First-principles data

With r2SCAN, we obtain for Mg5ZnTe6 (P-31m) a minimum optical phonon frequency ω_min at the Γ point (imaginary modes negative) of 42.53 cm^-1.
With HSE06+D3(BJ), we obtain for lithium fluorosulfate (C2/m) ((001)-plane biaxial strain: +1.5%, cell clamped out of plane) a minimum optical phonon frequency ω_min at the Γ point (imaginary modes negative) of 15.56 cm^-1.
With PBEsol, we obtain for Y3Zn2In (P4/mmm) a minimum optical phonon frequency ω_min at the Γ point (imaginary modes negative) of 73.83 cm^-1.
Calculations on InScO3 (Imma) with r2SCAN yield a minimum optical phonon frequency ω_min at the Γ point (imaginary modes negative) of 31.44 cm^-1.
With SevenNet-l3i5 (machine-learned potential), we obtain for LaAuOSe (P4/nmm) a minimum optical phonon frequency ω_min at the Γ point (imaginary modes negative) of -66.64 cm^-1.
Calculations on Cs2ScRuO6 (Fm-3m) with PBEsol yield a minimum optical phonon frequency ω_min at the Γ point (imaginary modes negative) of 118.8 cm^-1.
With PBEsol, we obtain for K3GeSe3 (C2/m) (-3.6% biaxial strain in the (010) plane) a minimum optical phonon frequency ω_min at the Γ point (imaginary modes negative) of 48.44 cm^-1, a mean clamped-ion dielectric constant of 4.690 and an orientationally averaged refractive index in the long-wavelength limit of 2.166.
With PET-OMat-S (machine-learned potential), we obtain for Ba4N2Se (Cmcm) a minimum optical phonon frequency ω_min at the Γ point (imaginary modes negative) of -74.80 cm^-1.
With SOGGA, we obtain for Ru2GaAl (Fm-3m) (on the lattice of Co2GaAl) a minimum optical phonon frequency ω_min at the Γ point (imaginary modes negative) of 258.2 cm^-1.
Calculations on ZnHfO3 (R3c) with MACE-MPA-0+D3(BJ) (machine-learned potential) yield a minimum optical phonon frequency ω_min at the Γ point (imaginary modes negative) of 41.11 cm^-1.
Calculations on zinc-blende ZnSe (F-43m) (+3% uniaxial strain along [001]) with r2SCAN+D3(BJ)-ATM yield a minimum optical phonon frequency ω_min at the Γ point (imaginary modes negative) of 204.4 cm^-1, a mean clamped-ion dielectric constant of 6.417 and an orientationally averaged refractive index in the long-wavelength limit of 2.533. Experiment gives unstrained ZnSe (F-43m) an electronic permittivity of 5.7 and a refractive index of 2.62 (average index).
Calculations on Pb3SnS4 (R-3m) with SG4 yield a minimum optical phonon frequency ω_min at the Γ point (imaginary modes negative) of 41.15 cm^-1.
Calculations on TlAlS2 (I4/mcm) with AM05 yield a minimum optical phonon frequency ω_min at the Γ point (imaginary modes negative) of -48.69 cm^-1.
Calculations on Pb2Cd2SeSTe2 (Pm) with PET-MAD-S 1.6 (machine-learned potential) yield a minimum optical phonon frequency ω_min at the Γ point (imaginary modes negative) of 34.75 cm^-1.
With PBEsol, we obtain for rock salt burnt lime (Fm-3m) ([110] axis strained by +3%, remaining dimensions unchanged) a minimum optical phonon frequency ω_min at the Γ point (imaginary modes negative) of 237.9 cm^-1.
With PBEsol, we obtain for dicobalt carbide (Pnnm) ((001)-plane biaxial strain: -2.25%, cell clamped out of plane) a minimum optical phonon frequency ω_min at the Γ point (imaginary modes negative) of 172.8 cm^-1.
Calculations on TaV3Ge2C2 (P3m1) with MACE-MPA-0 (machine-learned potential) yield a minimum optical phonon frequency ω_min at the Γ point (imaginary modes negative) of 78.25 cm^-1.
Calculations on MgLa2 (Cmcm) ((001) plane strained biaxially by +1%) with SevenNet-l3i5 (machine-learned potential) yield a minimum optical phonon frequency ω_min at the Γ point (imaginary modes negative) of 25.12 cm^-1.
Calculations on TeOCl2 (Pca21) with HSE06+D3(BJ) (remark: doubtful: it relaxed to a cell whose proportions differ from the given one's by over 8%) yield a minimum optical phonon frequency ω_min at the Γ point (imaginary modes negative) of 13.22 cm^-1.
With SevenNet-l3i5 (machine-learned potential), we obtain for Sr2HfPt4Ga3 (P-4m2) a minimum optical phonon frequency ω_min at the Γ point (imaginary modes negative) of 39.47 cm^-1.
With SOGGA11, we obtain for B2PAs (P-4m2) (under an applied pressure of 8 GPa) a minimum optical phonon frequency ω_min at the Γ point (imaginary modes negative) of 231.4 cm^-1.
With MACE-MPA-0 (machine-learned potential), we obtain for Mg2In (Pmmn) a minimum optical phonon frequency ω_min at the Γ point (imaginary modes negative) of 42.66 cm^-1.
With Stillinger-Weber (force field), we obtain for elemental silicon (C2/m) ((010)-plane biaxial strain: +3.6%, cell clamped out of plane) a minimum optical phonon frequency ω_min at the Γ point (imaginary modes negative) of 124.5 cm^-1.
Calculations on alpha-dimagnesium tricarbide with LDA yield a minimum optical phonon frequency ω_min at the Γ point (imaginary modes negative) of 101.2 cm^-1, a mean clamped-ion dielectric constant of 5.604 and an orientationally averaged refractive index in the long-wavelength limit of 2.367.